Computed values

r2SCAN+rVV10 run on Ag₃Hg₂In₃Te₈ [P4̄], at 300 kelvin finished: heat-carrier mean free path (median) = 28 nm, median vg of heat-carrying phonons = 1.5 km s⁻¹, median τ of heat-carrying phonons = 13 ps
r2SCAN+rVV10 run on PdSiSeS₂ [C2/m], at 300 kelvin finished: heat-carrier mean free path (median) = 55 nm, median vg of heat-carrying phonons = 2.6 km s⁻¹, median τ of heat-carrying phonons = 18 ps